Simulation summary

compound; space group; method; remark; result
lithium titanium tungsten oxide Li₂TiWO₆; P4/m, tetragonal; r2SCAN; -; "unit cell volume 105.6 Å³; number of formula units Z 1"
rhombohedral Bi; R-3m; MACE-MPA-0 (machine-learned potential); -; "unit cell volume (hexagonal axes, 6 atoms) 221.8 Å³; volume per atom 36.97 Å³"
cerium mercury vanadium oxide CeHgV₂O₈; I4̄m2, tetragonal; r2SCAN; -; unit cell volume (Z = 2) 329.8 Å³
barium calcium titanium oxide Ba₂CaTi₃O₉; Amm2, orthorhombic; MACE-MPA-0 (machine-learned potential); -; "unit cell volume 387.6 Å³; number of atoms in the cell 30"
Na₃IF₂; P3̄m1, trigonal; PET-MAD-S 1.6 (machine-learned potential); -; unit cell volume (6 atoms) 110.7 Å³
rubidium titanium cadmium arsenide RbTiCdAs₂; Pbcm, orthorhombic; r2SCAN; -; "unit cell volume 495.8 Å³; number of formula units Z 4; volume per atom 24.79 Å³"
intermetallic PuIn₃; P4/mmm, tetragonal; PBEsol; not the ground state; "unit cell volume 95.98 Å³; number of atoms in the cell 4"
La₂Sc₂N₂O₃; Cm, monoclinic; MACE-MPA-0+D3(BJ) (machine-learned potential); -; "unit cell volume 277.1 Å³; number of formula units Z 2; volume per atom 15.39 Å³"
GdGaAl₂₂Ge₆O₄₈; P1, triclinic; r2SCAN; -; unit cell volume (78 atoms) 780.8 Å³
intermetallic Sc₅Pd₉ZnSn₄; I4̄, tetragonal; r2SCAN; -; "unit cell volume 675.3 Å³; number of formula units Z 2; volume per atom 17.77 Å³"
Ni3Cu2Al; P-3m1; r2SCAN; -; "unit cell volume 133.7 Å³; number of atoms in the cell 12"
barium strontium oxide BaSr₃O₄; Pm3̄m, cubic; r2SCAN; -; "unit cell volume 146.5 Å³; number of formula units Z 1"
intermetallic YCuIn; P6₃/mmc, hexagonal; r2SCAN; -; "unit cell volume 129.2 Å³; number of formula units Z 2"
intermetallic SrCuBi; I4₁md, tetragonal; HISS; -; unit cell volume (Z = 4) 340.1 Å³
HfZr2N4; Pnma; r2SCAN; -; unit cell volume (28 atoms) 344.1 Å³
Pt5RuGe2Si; Amm2; PBEsol; -; unit cell volume (18 atoms) 268.1 Å³
CdSnGeZnSe₄; Pm, monoclinic; PBEsol; -; "unit cell volume 201.5 Å³; number of atoms in the cell 8"
intermetallic NaCaCdBi; F4̄3m, cubic; PET-OMAD-S (machine-learned potential); -; "unit cell volume 437.0 Å³; number of atoms in the cell 16"
SrCaOsH6; F-43m; r2SCAN; -; "unit cell volume (36 atoms) 411.0 Å³; volume per atom 11.42 Å³"
CrTiO3; R-3; r2SCAN+rVV10; -; unit cell volume (hexagonal axes, Z = 6) 299.7 Å³
scandium molybdenum oxide ScMoO₂; R3̄m, rhombohedral; PBEsol; -; "unit cell volume (hexagonal axes, Z = 3) 148.6 Å³; volume per atom 12.38 Å³"
scandium mercury boride Sc₇Hg₂B₁₂; P3̄m1, trigonal; PBEsol; -; unit cell volume (21 atoms) 239.8 Å³
HfZrO4; C2/m; PBE; -; "unit cell volume 262.4 Å³; number of atoms in the cell 24; volume per atom 10.94 Å³"
otavite (CdCO₃); -; PET-OMATPES (a learned potential that was trained on r2SCAN), at its own relaxed structure and not DFT's; -; "unit cell volume (hexagonal axes) 346.2 Å³; number of formula units Z 6"
aluminum germanide AlGe; P2/c, monoclinic; r2SCAN; -; unit cell volume (80 atoms) 1563 Å³
lead oxide Pb₆O; P3̄1c, trigonal; TPSS; -; "unit cell volume 378.6 Å³; number of atoms in the cell 14"
Ge₂Te; P2₁/m, monoclinic; rVV10; -; "unit cell volume (Z = 2) 175.3 Å³; volume per atom 29.21 Å³"
barium calcium fluoride BaCaF₄; R3̄m, rhombohedral; MACE-MPA-0 (machine-learned potential); -; unit cell volume (hexagonal axes, 18 atoms) 313.6 Å³
Ca3SeTe2; P-6m2; rev-vdW-DF2; -; unit cell volume (6 atoms) 182.2 Å³
intermetallic Y₂InAl; Amm2, orthorhombic; r2SCAN; -; "unit cell volume 215.4 Å³; number of atoms in the cell 8"
InAl2N2As; P3m1; r2SCAN; -; unit cell volume (12 atoms) 182.6 Å³
monoclinic TiO; C2/m; r2SCAN+U; -; unit cell volume (Z = 10) 222.4 Å³